{"compound": "monoclinic Sr2IrTaO6", "space_group": "P21/c", "method": "DFT (r2SCAN)", "modulus of elasticity in shear [GPa]": 73, "tensile modulus [GPa]": 195}
{"compound": "trigonal BaPb2Cl6", "space_group": "P-31m", "method": "DFT (r2SCAN)", "modulus of elasticity in shear [GPa]": 7, "tensile modulus [GPa]": 18}
{"compound": "cubic C14H24Cl12MnN8Nb6", "space_group": "Fm-3m", "method": "r2SCAN+rVV10", "modulus of elasticity in shear [GPa]": 10.0, "tensile modulus [GPa]": 27.1, "transverse contraction ratio": 0.36, "ρ [g/cm^3]": 2.46, "bulk modulus [GPa]": 31.3, "universal anisotropy index A^U": 2.4}
{"compound": "Mg2ZnAs2", "space_group": "P3m1", "method": "DFT (r2SCAN)", "modulus of elasticity in shear [GPa]": 30, "tensile modulus [GPa]": 78}
{"compound": "monoclinic NaAg2F6", "space_group": "C2/c", "method": "DFT (r2SCAN)", "modulus of elasticity in shear [GPa]": 13, "tensile modulus [GPa]": 36}
{"compound": "orthorhombic GeB4O7", "space_group": "Pmn21", "method": "DFT (r2SCAN)", "modulus of elasticity in shear [GPa]": 127, "tensile modulus [GPa]": 292, "transverse contraction ratio": 0.15, "ρ [g/cm^3]": 3.81, "bulk modulus [GPa]": 139, "universal anisotropy index A^U": 0.11}
{"compound": "tetragonal Zr2Ni2InBi", "space_group": "I-42d", "method": "DFT (r2SCAN)", "modulus of elasticity in shear [GPa]": 70.6, "tensile modulus [GPa]": 177, "transverse contraction ratio": 0.26, "ρ [g/cm^3]": 8.79, "bulk modulus [GPa]": 121, "universal anisotropy index A^U": 0.10}
{"compound": "monoclinic HfTi2Ni3PdAs4", "space_group": "Pm", "method": "DFT (r2SCAN)", "modulus of elasticity in shear [GPa]": 65.2, "tensile modulus [GPa]": 170, "transverse contraction ratio": 0.31, "ρ [g/cm^3]": 8.33, "bulk modulus [GPa]": 146, "universal anisotropy index A^U": 0.13}
{"compound": "orthorhombic Sn3GeO8", "space_group": "Cmmm", "method": "DFT (r2SCAN)", "modulus of elasticity in shear [GPa]": 107, "tensile modulus [GPa]": 277}
{"compound": "trigonal HfNb2C3", "space_group": "P-3m1", "method": "DFT (r2SCAN)", "modulus of elasticity in shear [GPa]": 211.7, "tensile modulus [GPa]": 511}
{"compound": "Sr3As4", "space_group": "Fdd2", "method": "r2SCAN+rVV10", "modulus of elasticity in shear [GPa]": 26.2, "tensile modulus [GPa]": 65.3, "transverse contraction ratio": 0.25, "ρ [g/cm^3]": 4.72, "bulk modulus [GPa]": 43.1, "universal anisotropy index A^U": 0.06}
{"compound": "rhombohedral MgScHfTiO6", "space_group": "R3", "method": "DFT (r2SCAN)", "modulus of elasticity in shear [GPa]": 81, "tensile modulus [GPa]": 212}